Calculated properties

Within HSE06 + SOC, negative charge carriers (e⁻) in CuCdAlTe3 (Cm) is found to have a highest power factor over relaxation time (300 K) of 9.8 ×10¹⁰ W/(m K² s), a highest power factor over relaxation time (600 K) of 28 ×10¹⁰ W/(m K² s) and a highest power factor over relaxation time (900 K) of 46 ×10¹⁰ W/(m K² s).

Within HSE06 + SOC, electrons in rock-salt LuBi (Fm-3m) is found to have a highest power factor over relaxation time (300 K) of 1.1 ×10¹⁰ W/(m K² s), a highest power factor over relaxation time (600 K) of 4.4 ×10¹⁰ W/(m K² s) and a highest power factor over relaxation time (900 K) of 9.8 ×10¹⁰ W/(m K² s).

Within HSE06 + SOC, holes in Sr(ClO3)2 (Fdd2) (remark: The holes are so heavy that they may hop rather than move in bands, which the calculation assumes) is found to have a highest power factor over relaxation time (300 K) of 12 ×10¹⁰ W/(m K² s), a highest power factor over relaxation time (600 K) of 14 ×10¹⁰ W/(m K² s) and a highest power factor over relaxation time (900 K) of 13 ×10¹⁰ W/(m K² s).

Within HSE06 + SOC, negative charge carriers (e⁻) in K3BP2 (C2/c) is found to have a highest power factor over relaxation time (300 K) of 13 ×10¹⁰ W/(m K² s) and a highest power factor over relaxation time (600 K) of 32 ×10¹⁰ W/(m K² s).

Within HSE06 + SOC, holes in GaSiTe3 (P-31m) is found to have a highest power factor over relaxation time (with a coefficient of at least 100 microvolt per K, 300 K) of 4.0 ×10¹⁰ W/(m K² s).

Within HSE06 + SOC, holes in Zn4OS3 (P-43m) is found to have a highest power factor over relaxation time (300 K) of 22 ×10¹⁰ W/(m K² s), a highest power factor over relaxation time (600 K) of 67 ×10¹⁰ W/(m K² s) and a highest power factor over relaxation time (900 K) of 110 ×10¹⁰ W/(m K² s).

Negative charge carriers (e⁻) in ordered Ba0.5Ca0.5O2 (P-1) was studied in HSE06 + SOC, where its highest power factor over relaxation time (with a coefficient of at least 100 microvolt per K, 600 K) equals 16 ×10¹⁰ W/(m K² s).

Holes in ordered Cd0.5Zn0.5SiAs2 (I-4) was studied in HSE06 + SOC, where its highest power factor over relaxation time (with a coefficient of at least 100 microvolt per K, 300 K) equals 8.7 ×10¹⁰ W/(m K² s) and its highest power factor over relaxation time (with a coefficient of at least 100 microvolt per K, 600 K) equals 35 ×10¹⁰ W/(m K² s).

Holes in CdIn2SiAs4 (I-42m) was studied in r2SCAN + SOC (remark: The undoped crystal's own electrons and holes change the coefficient by 10 μV/K or more up to 10¹⁹ per cm³ at 900 K, and the second set's often at heavier doping and lower temperature too. Those values hang on the gap, and on giving electrons and holes the same relaxation time. r2SCAN usually makes a gap too narrow. HSE06 gives these bands a gap of 0.94 eV), where its highest power factor over relaxation time (300 K) equals 9.4 ×10¹⁰ W/(m K² s), its highest power factor over relaxation time (600 K) equals 32 ×10¹⁰ W/(m K² s) and its highest power factor over relaxation time (900 K) equals 55 ×10¹⁰ W/(m K² s).

Within HSE06 + SOC, negative charge carriers (e⁻) in Cu2HgSiTe3Se (Cm) is found to have a highest power factor over relaxation time (with a coefficient of at least 100 microvolt per K, 300 K) of 2.1 ×10¹⁰ W/(m K² s), a highest power factor over relaxation time (with a coefficient of at least 100 microvolt per K, 600 K) of 8.4 ×10¹⁰ W/(m K² s) and a highest power factor over relaxation time (with a coefficient of at least 100 microvolt per K, 900 K) of 20 ×10¹⁰ W/(m K² s).

Holes in Ag2HgGeTe3S (Cm) was studied in HSE06 + SOC, where its highest power factor over relaxation time (with a coefficient of at least 100 microvolt per K, 300 K) equals 4.0 ×10¹⁰ W/(m K² s) and its highest power factor over relaxation time (with a coefficient of at least 100 microvolt per K, 600 K) equals 25 ×10¹⁰ W/(m K² s).

Within r2SCAN + SOC, negative charge carriers (e⁻) in Rb2Hg2PdCl8 (C2/m) is found to have a highest power factor over relaxation time (300 K) of 13 ×10¹⁰ W/(m K² s), a highest power factor over relaxation time (600 K) of 17 ×10¹⁰ W/(m K² s) and a highest power factor over relaxation time (900 K) of 18 ×10¹⁰ W/(m K² s).

Within HSE06 + SOC, negative charge carriers (e⁻) in beta-Si3N4 (P6_3/m) is found to have a highest power factor over relaxation time (with a coefficient of at least 100 microvolt per K, 300 K) of 5.7 ×10¹⁰ W/(m K² s).

Within HSE06 + SOC, negative charge carriers (e⁻) in InPO4·H2O (P-1) is found to have a highest power factor over relaxation time (300 K) of 2.8 ×10¹⁰ W/(m K² s), a highest power factor over relaxation time (600 K) of 7.8 ×10¹⁰ W/(m K² s) and a highest power factor over relaxation time (900 K) of 14 ×10¹⁰ W/(m K² s).

Holes in CdBeSe2 (I-42d) was studied in HSE06 + SOC, where its highest power factor over relaxation time (300 K) equals 7.7 ×10¹⁰ W/(m K² s), its highest power factor over relaxation time (600 K) equals 25 ×10¹⁰ W/(m K² s) and its highest power factor over relaxation time (900 K) equals 43 ×10¹⁰ W/(m K² s).

Holes in SnGe2F6 (C2/c) was studied in r2SCAN + SOC, where its highest power factor over relaxation time (300 K) equals 13 ×10¹⁰ W/(m K² s), its highest power factor over relaxation time (600 K) equals 22 ×10¹⁰ W/(m K² s) and its highest power factor over relaxation time (900 K) equals 25 ×10¹⁰ W/(m K² s).